Simulation summary

Calculations on YSc2AgO (P4/mmm, No. 123) with r2SCAN yield a conventional cell volume (5 atoms) of 91.90 Å³ and a volume per atom of 18.38 Å³.
Calculations on L12 PdAu3 (Pm-3m, No. 221) with B3LYP yield a cell volume V of 72.20 Å³ and a number of formula units Z of 1.
With r2SCAN, we obtain for ZrGeSi (Cmcm, No. 63) a volume of the unit cell of 210.4 Å³, a number of formula units Z of 4 and a volume per atom of 17.53 Å³.
Calculations on germanium telluride (F-43m, No. 216) with PET-OMAD-S (machine-learned potential) yield a cell volume V of 288.8 Å³ and a number of formula units Z of 4.
Calculations on CsCl-type LiAg (Pm-3m) with PBE yield a unit cell volume (Z = 1) of 32.03 Å³ and a volume per atom of 16.02 Å³.
Calculations on YAgHg (P-6m2, No. 187) with r2SCAN+rVV10 yield a unit-cell volume of 66.99 Å³, a number of formula units Z of 1 and a volume per atom of 22.33 Å³.
Calculations on SnW2O8 (P2/c) with r2SCAN yield a unit cell volume (Z = 2) of 270.8 Å³.
With PBEsol, we obtain for rock-salt yttrium phosphide (Fm-3m, No. 225) a unit-cell volume (8 atoms) of 175.7 Å³.
With r2SCAN, we obtain for MgOs2O6 (P4_2/mnm, No. 136) a unit cell volume (18 atoms) of 194.4 Å³ and a volume per atom of 10.80 Å³.
With optB88-vdW, we obtain for PbCdSn2Te2Se2 (Pmmm, No. 47) a cell volume V of 239.3 Å³ and a number of atoms in the cell of 8.
With HSE06, we obtain for Bi2Se2Te (I4/mmm, No. 139) a cell volume V of 300.4 Å³ and a number of formula units Z of 2.
Calculations on SnAu2F8 (P-1, No. 2) with r2SCAN+D3(BJ) yield a unit-cell volume (Z = 1) of 159.8 Å³ and a volume per atom of 14.53 Å³.
With PBE+U, we obtain for PbZnTe2 (P3m1, No. 156) a unit cell volume of 445.8 Å³ and a number of formula units Z of 3.
Calculations on CaAl2Se4 (Cccm) with r2SCAN yield a unit-cell volume of 711.5 Å³ and a number of atoms in the cell of 28.
With r2SCAN, we obtain for Ta2VB4C (P6_3/mmc, No. 194) a unit cell volume of 145.6 Å³ and a number of atoms in the cell of 16.
Calculations on CaZrRh6Si4 (P6/mmm, No. 191) with PBE yield a cell volume V of 192.1 Å³, a number of formula units Z of 1 and a volume per atom of 16.01 Å³.
With r2SCAN+rVV10, we obtain for CoNiW2P4 (P-3m1, No. 164) a cell volume of 105.1 Å³ and a number of formula units Z of 1.
With r2SCAN+D3(BJ), we obtain for r-boron monosulfide (remark: doubtful: the cell may not be fully relaxed) a unit cell volume (hexagonal axes, 12 atoms) of 162.4 Å³.
With r2SCAN+rVV10, we obtain for MoNbTi2O8 (C2/m, No. 12) (remark: doubtful) a unit cell volume (24 atoms) of 265.2 Å³ and a volume per atom of 11.05 Å³.
Calculations on LaZrF7 (P2_1, No. 4) with r2SCAN yield a cell volume V of 313.7 Å³ and a number of formula units Z of 2.
Calculations on tin sesquioxide (R-3, No. 148) with r2SCAN+rVV10 yield a volume of the conventional unit cell (hexagonal axes, Z = 6) of 503.7 Å³.
With LDA, we obtain for MgCd4S2Te3 (R3m, No. 160) a volume of the unit cell (hexagonal axes) of 870.9 Å³ and a number of formula units Z of 3.
Calculations on potassium hexachlorostannate (P2_1/c, No. 14) with MACE-MPA-0 (machine-learned potential) yield a conventional cell volume (Z = 2) of 557.8 Å³.
With r2SCAN+rVV10, we obtain for TiCuSn (P6_3mc, No. 186) a cell volume V (6 atoms) of 99.36 Å³ and a volume per atom of 16.56 Å³.
Calculations on Nb2Ru (C2/m, No. 12) with MACE-MPA-0 (machine-learned potential) yield a unit cell volume of 99.66 Å³ and a number of formula units Z of 2.
With MACE-MPA-0 (machine-learned potential), we obtain for Mg3Sn (P6_3/mmc, No. 194) a cell volume (8 atoms) of 182.2 Å³ and a volume per atom of 22.77 Å³.
With r2SCAN, we obtain for LaScSb (I4/mmm) a volume of the conventional unit cell (12 atoms) of 348.1 Å³.
With r2SCAN+U, we obtain for Cu3B7O12 (F-43c, No. 219) a unit cell volume (176 atoms) of 1878 Å³.
With PBEsol, we obtain for beta-quartz silica a unit cell volume (Z = 3) of 124.7 Å³.
With PBE, we obtain for cesium silver antimony iodide double perovskite a cell volume V of 1786 Å³ and a number of formula units Z of 4.
Calculations on LaMnSbO6 (P312) with r2SCAN+U yield a volume of the conventional unit cell (9 atoms) of 119.1 Å³.
Calculations on ordered Mg0.875Zn0.125O (P2/m, No. 10) with SevenNet-0 (machine-learned potential) yield a conventional cell volume (16 atoms) of 155.2 Å³.